First-principles data

r2SCAN gives CuKP2O6 [C2/c, no. 15] a Vzz at the K nucleus of -1.37 ×10²¹ V/m², a (Vxx − Vyy)/Vzz at the K site of 0.02, a modulus of the potassium nuclear quadrupole coupling e²Qq/h of 2.00 MHz, a maximum potassium nuclear quadrupole resonance (NQR) frequency of 1.00 MHz, a Vzz at the Cu nucleus of -9.04 ×10²¹ V/m² and a (Vxx − Vyy)/Vzz at the Cu site of 0.18. r2SCAN+rVV10 predicts that HfNb2Te4Se2 [P3m1] has a Vzz at the Hf nucleus of -19.6 ×10²¹ V/m², a (Vxx − Vyy)/Vzz at the Hf site of 0.00, a modulus of the hafnium nuclear quadrupole coupling e²Qq/h of 1594 MHz and a maximum hafnium nuclear quadrupole resonance (NQR) frequency of 342 MHz. r2SCAN+U gives Np3BaCs4O12 [Im-3m, no. 229] a Vzz at the Cs nucleus of 12.6 ×10²¹ V/m², a (Vxx − Vyy)/Vzz at the Cs site of 0.00, a modulus of the cesium nuclear quadrupole coupling e²Qq/h of 1.04 MHz, a maximum cesium nuclear quadrupole resonance (NQR) frequency of 0.223 MHz and a Vzz at the Ba nucleus of 0.00 ×10²¹ V/m². r2SCAN predicts that GaRh4Sc3 [R-3m, no. 166] has a Vzz at the Ga nucleus of -0.19 ×10²¹ V/m², a (Vxx − Vyy)/Vzz at the Ga site of 0.00, a modulus of the gallium nuclear quadrupole coupling e²Qq/h of 0.781 MHz and a maximum gallium nuclear quadrupole resonance (NQR) frequency of 0.391 MHz. r2SCAN predicts that SnIn3RhBa [Pmma, no. 51] has a Vzz at the Ba nucleus of -5.33 ×10²¹ V/m², a (Vxx − Vyy)/Vzz at the Ba site of 0.39, a modulus of the barium nuclear quadrupole coupling e²Qq/h of 30.4 MHz, a maximum barium nuclear quadrupole resonance (NQR) frequency of 15.6 MHz, a Vzz at the Rh nucleus of -1.42 ×10²¹ V/m² and a (Vxx − Vyy)/Vzz at the Rh site of 0.44. r2SCAN gives NaCaAlF6·H2O [C2/c, no. 15] a Vzz at the Na nucleus of 0.47 ×10²¹ V/m², a (Vxx − Vyy)/Vzz at the Na site of 0.71, a modulus of the sodium nuclear quadrupole coupling e²Qq/h of 1.18 MHz, a maximum sodium nuclear quadrupole resonance (NQR) frequency of 0.638 MHz, a Vzz at the Al nucleus of -0.41 ×10²¹ V/m² and a (Vxx − Vyy)/Vzz at the Al site of 0.79. r2SCAN gives Sr3GeO5 [P-43m, no. 215] a Vzz at the Sr nucleus of -5.63 ×10²¹ V/m², a (Vxx − Vyy)/Vzz at the Sr site of 0.00, a modulus of the strontium nuclear quadrupole coupling e²Qq/h of 41.5 MHz, a maximum strontium nuclear quadrupole resonance (NQR) frequency of 6.92 MHz and a Vzz at the Ge nucleus of 0.00 ×10²¹ V/m². r2SCAN predicts that Sc3As2Se [Immm, no. 71] has a Vzz at the As nucleus of 0.96 ×10²¹ V/m², a (Vxx − Vyy)/Vzz at the As site of 0.39, a modulus of the arsenic nuclear quadrupole coupling e²Qq/h of 7.21 MHz, a maximum arsenic nuclear quadrupole resonance (NQR) frequency of 3.70 MHz, a Vzz at the Se nucleus of -1.45 ×10²¹ V/m² and a (Vxx − Vyy)/Vzz at the Se site of 0.10. r2SCAN+rVV10 predicts that CdCaKBr5 [C2/c, no. 15] has a Vzz at the K nucleus of 1.78 ×10²¹ V/m², a (Vxx − Vyy)/Vzz at the K site of 0.16, a modulus of the potassium nuclear quadrupole coupling e²Qq/h of 2.60 MHz, a maximum potassium nuclear quadrupole resonance (NQR) frequency of 1.30 MHz, a Vzz at the Ca nucleus of -2.13 ×10²¹ V/m² and a (Vxx − Vyy)/Vzz at the Ca site of 0.23. r2SCAN predicts that HfRhSn [P-62c] has a Vzz at the Hf nucleus of -12.0 ×10²¹ V/m², a (Vxx − Vyy)/Vzz at the Hf site of 0.89, a modulus of the hafnium nuclear quadrupole coupling e²Qq/h of 981 MHz, a maximum hafnium nuclear quadrupole resonance (NQR) frequency of 192 MHz, a Vzz at the Sn nucleus of 6.55 ×10²¹ V/m² and a (Vxx − Vyy)/Vzz at the Sn site of 0.93. r2SCAN predicts that Zr2SnSb2 [P4/mbm] has a Vzz at the Sb nucleus of 10.9 ×10²¹ V/m², a (Vxx − Vyy)/Vzz at the Sb site of 0.24, a modulus of the antimony nuclear quadrupole coupling e²Qq/h of 143 MHz and a maximum antimony nuclear quadrupole resonance (NQR) frequency of 42.3 MHz. r2SCAN gives colemanite (CaB3O4(OH)3·H2O) a Vzz at the Ca nucleus of 3.04 ×10²¹ V/m², a (Vxx − Vyy)/Vzz at the Ca site of 0.27, a modulus of the calcium nuclear quadrupole coupling e²Qq/h of 3.00 MHz and a maximum calcium nuclear quadrupole resonance (NQR) frequency of 0.638 MHz. r2SCAN predicts that Cu15Si4-type Li15Ge4 has a Vzz at the Ge nucleus of -0.71 ×10²¹ V/m², a (Vxx − Vyy)/Vzz at the Ge site of 0.00, a modulus of the germanium nuclear quadrupole coupling e²Qq/h of 3.37 MHz and a maximum germanium nuclear quadrupole resonance (NQR) frequency of 0.561 MHz. r2SCAN+rVV10 predicts that BiIn2La [P4/mmm, no. 123] has a Vzz at the La nucleus of -0.30 ×10²¹ V/m², a (Vxx − Vyy)/Vzz at the La site of 0.00, a modulus of the lanthanum nuclear quadrupole coupling e²Qq/h of 1.51 MHz, a maximum lanthanum nuclear quadrupole resonance (NQR) frequency of 0.323 MHz, a Vzz at the In nucleus of -12.1 ×10²¹ V/m² and a (Vxx − Vyy)/Vzz at the In site of 0.79. r2SCAN gives Ti5TaCo4 [P4/mmm] a Vzz at the Ta nucleus of 3.26 ×10²¹ V/m², a (Vxx − Vyy)/Vzz at the Ta site of 0.00, a modulus of the tantalum nuclear quadrupole coupling e²Qq/h of 250 MHz and a maximum tantalum nuclear quadrupole resonance (NQR) frequency of 53.5 MHz. r2SCAN+rVV10 gives lead selenohypodiphosphate (Pb2P2Se6) [P2_1/c, no. 14] a Vzz at the Pb nucleus of -7.47 ×10²¹ V/m², a (Vxx − Vyy)/Vzz at the Pb site of 0.69, a Vzz at the P nucleus of -0.28 ×10²¹ V/m² and a (Vxx − Vyy)/Vzz at the P site of 0.90.